## C15H15Cl2N3O4 (space group #2)
r²SCAN+rVV10 results
average C Bader charge: 0.52 e
average H Bader charge: 0.09 e
average O Bader charge: -1.18 e
average N Bader charge: -1.31 e
average Cl Bader charge: -0.24 e

## MgGeSe2 (space group #164)
r²SCAN shifted to the HSE06 gap results
ordinary index no at 589 nm (E ⊥ c): 4.19
refractive index along the c axis at 589 nm: 4.13

## NaErS2(10-14)/Ga2AsP(001) [zincblende (100)]
r²SCAN+rVV10 results
work of separation: 0.922 J/m²
shortest interatomic distance across the interface: 2.47 Å
potential step due to the interface dipole: -1.30 eV

## Cd4TeSe3 (space group R3m)
r²SCAN+rVV10 results
splitting of the top two valence bands: 0.00 eV

## MnNiPtZn (space group I-4m2)
DFT-r2SCAN results
incompressibility: 173 GPa

## C16H17NSi (space group #11)
DFT-HSE06 results
computed minimum direct energy gap: 3.75 eV
computed band-gap energy (incl. SOC): 3.70 eV

## Fr3LuF6 (francium lutetium fluoride) (space group #87)
DFT-r2SCAN results
electron density-of-states effective mass: 0.40 m_e
effective density of states in the conduction band at 300 K: 6.4e+18 per cm³
energy separation between the two lowest conduction bands: 1.63 eV
hole effective mass: 20 m_e
hole density-of-states effective mass: 44 m_e
300 K effective density of valence-band states NV: 7.4e+21 per cm³

## Ti-Ni compound TiNi5 (space group #65)
DFT-r2SCAN results
shear modulus: 92.5 GPa
Young's modulus E: 242 GPa
ν: 0.31
mass density: 8.50 g/cc
bulk modulus: 208 GPa
universal elastic anisotropy (AU): 0.91

## alpha-quartz SiO2 (space group P3221), C on O's site next to a vacancy of O
DFT-HSE06 results
remark: C_O–v_O(+1) has rearranged away from the named sites
complex binding energy for (C_{O}–V_{O})^{+} formed from C_{O}^{+} + V_{O}^{0} (positive means attraction): 3.03 eV

## Ga2Ge2TeSe (space group R3m)
r²SCAN+D4 results
incompressibility: 34 GPa

## TiSn9O20 (titanium tin oxide) (space group #12), hydrogen at an interstitial site
r²SCAN with HSE06 band edges results
remark: further charges may be stable
trap level Et − Ev (+/0): 2.83 eV
trap depth Ec − Et (+/0): 0.44 eV

## La2PdAl7 (space group P-4m2)
DFT-r2SCAN results
mass density: 4.61 g/cc

## MgSc2O4 (magnesium scandium oxide) (space group #227), T = 300 K
DFT-r2SCAN results
κL: 23 W m⁻¹ K⁻¹
kL (no isotope scattering): 23 W m⁻¹ K⁻¹
κL at 100 nm grain size: 11 W m⁻¹ K⁻¹
lattice heat diffusivity: 8.8 mm²/s
volumetric heat capacity at constant volume: 2.62 MJ/(m³ K)
specific-heat-weighted anharmonic phonon linewidth in percent of frequency: 1.1

## GeTeSe (space group P21/m)
r²SCAN+rVV10 results
second-order elastic constant C11: 38.2 GPa
second-order elastic constant C12: 17.5 GPa
second-order elastic constant C13: 15.0 GPa
second-order elastic constant C22: 108 GPa
second-order elastic constant C23: 10.1 GPa
second-order elastic constant C33: 31.2 GPa

## HfZrP2S2 (space group #44)
DFT-r2SCAN results
density of states at the Fermi level with spin-orbit coupling: 0.16 per eV per atom
E_coh with spin-orbit coupling: 5.49 eV/atom

## Nb-Co-Pd compound Nb2CoPd5 (space group #115)
DFT-r2SCAN results
ΔHf: -0.33 eV/atom